* CsLi3O2 (P-3m1): GGA-PBE (remark: doubtful) conventional cell volume 134.6 Å³, number of atoms in the cell 6
* Al2SiTe (I-42d): r²SCAN+rVV10 cell volume V 419.5 Å³, number of formula units Z 4
* Ga3AlP2Bi2 (R3m): PET-OMat-S (machine-learned potential) volume of the conventional unit cell (hexagonal axes, 24 atoms) 646.7 Å³, volume per atom 26.94 Å³
* CrRh2 (I4/mmm): MACE-MPA-0 (machine-learned potential) unit-cell volume (Z = 2) 81.39 Å³
* PbMoO4 (I41/amd): HSE volume of the conventional unit cell 414.7 Å³, number of atoms in the cell 24, volume per atom 17.28 Å³
* ReB2-type RuB2 (P63/mmc): rev-vdW-DF2 unit-cell volume (6 atoms) 53.67 Å³, volume per atom 8.944 Å³
* ScSbS3 (Pna21): r²SCANh unit cell volume 454.6 Å³, number of formula units Z 4
* YAgOSe (R3m): GGA-PBEsol unit cell volume (hexagonal axes) 217.3 Å³, number of formula units Z 3
* BeZn3Te4 (I-42m): r²SCAN+D3(BJ) cell volume (Z = 2) 423.5 Å³, volume per atom 26.47 Å³
* rock-salt titanium(III) nitride (Fm-3m): AM05 unit cell volume (Z = 4) 74.84 Å³
* Mn3PdNi4 (Pmm2): PET-OMat-S (machine-learned potential) (remark: not the ground state) volume of the conventional unit cell (Z = 1) 97.21 Å³
* YPt2In (Fm-3m): GGA-PBEsol unit-cell volume 301.9 Å³, number of formula units Z 4